cubic Sc12Co6In in No. 204 by DFT (r2SCAN) → energy above hull (E_hull) 47 meV atom⁻¹, cohesive energy 4.38 eV atom⁻¹, electronic DOS g(E_F) 0.67 per eV per atom, band-structure Sommerfeld coefficient γ_band 30.2 mJ/(mol K²), density 4.60 g/cc
orthorhombic Ba2RuRhGa6 in No. 71 by DFT (r2SCAN) → energy above hull (E_hull) 35 meV atom⁻¹, cohesive energy 3.84 eV atom⁻¹, electronic DOS g(E_F) 0.42 per eV per atom, band-structure Sommerfeld coefficient γ_band 9.9 mJ/(mol K²), density 6.64 g/cc
MgMn3Rh3P4 in P-6m2 by DFT (r2SCAN) → energy above hull (E_hull) 1 meV atom⁻¹, cohesive energy 4.51 eV atom⁻¹, electronic DOS g(E_F) 0.42 per eV per atom, band-structure Sommerfeld coefficient γ_band 10.8 mJ/(mol K²), density 6.80 g/cc
tetragonal Y5Zn2Te in No. 140 by DFT (r2SCAN) → energy above hull (E_hull) 21 meV atom⁻¹, cohesive energy 3.81 eV atom⁻¹, electronic DOS g(E_F) 0.64 per eV per atom, band-structure Sommerfeld coefficient γ_band 12.08 mJ/(mol K²), density 5.53 g/cc, spin-orbit-corrected formation energy per atom -0.581 eV atom⁻¹
monoclinic ScHf3Pt4 in No. 6 by DFT (r2SCAN) → energy above hull (E_hull) 19 meV atom⁻¹, cohesive energy 6.96 eV atom⁻¹, electronic DOS g(E_F) 0.74 per eV per atom, band-structure Sommerfeld coefficient γ_band 13.84 mJ/(mol K²), density 15.16 g/cc, spin-orbit-corrected formation energy per atom -1.222 eV atom⁻¹
tetragonal Zr2AlSb3 in No. 115 by DFT (r2SCAN) → energy above hull (E_hull) 0.0 meV atom⁻¹, cohesive energy 4.42 eV atom⁻¹, electronic DOS g(E_F) 0.33 per eV per atom, band-structure Sommerfeld coefficient γ_band 4.68 mJ/(mol K²), density 7.00 g/cc, spin-orbit-corrected formation energy per atom -0.648 eV atom⁻¹
Ba6InN in C2/m by r2SCAN+rVV10 → energy above hull (E_hull) 55 meV atom⁻¹, cohesive energy 2.97 eV atom⁻¹, electronic DOS g(E_F) 0.55 per eV per atom, band-structure Sommerfeld coefficient γ_band 10.32 mJ/(mol K²), density 4.69 g/cc
NbRuP in Pnma by DFT (r2SCAN) → energy above hull (E_hull) 0.0 meV atom⁻¹, cohesive energy 6.30 eV atom⁻¹, electronic DOS g(E_F) 0.22 per eV per atom, band-structure Sommerfeld coefficient γ_band 1.59 mJ/(mol K²), density 8.84 g/cc
LaCoPO in P4/nmm by DFT (r2SCAN) → energy above hull (E_hull) 0.0 meV atom⁻¹, cohesive energy 5.82 eV atom⁻¹, electronic DOS g(E_F) 0.22 per eV per atom, band-structure Sommerfeld coefficient γ_band 2.12 mJ/(mol K²), density 6.22 g/cc
triclinic Ti3Nb4V2 in No. 2 by DFT (r2SCAN) → energy above hull (E_hull) 68 meV atom⁻¹, cohesive energy 5.41 eV atom⁻¹, electronic DOS g(E_F) 1.31 per eV per atom, band-structure Sommerfeld coefficient γ_band 27.81 mJ/(mol K²), density 6.71 g/cc
hexagonal Hf3SiC2 in No. 194 by DFT (r2SCAN) → energy above hull (E_hull) 58 meV atom⁻¹, cohesive energy 7.45 eV atom⁻¹, electronic DOS g(E_F) 0.27 per eV per atom, band-structure Sommerfeld coefficient γ_band 3.78 mJ/(mol K²), density 11.2 g/cc, spin-orbit-corrected formation energy per atom -0.953 eV atom⁻¹
orthorhombic Ni7Pt5 in No. 47 by DFT (r2SCAN) → energy above hull (E_hull) 36 meV atom⁻¹, cohesive energy 5.16 eV atom⁻¹, electronic DOS g(E_F) 1.07 per eV per atom, band-structure Sommerfeld coefficient γ_band 30.4 mJ/(mol K²), density 15 g/cc, spin-orbit-corrected formation energy per atom -0.075 eV atom⁻¹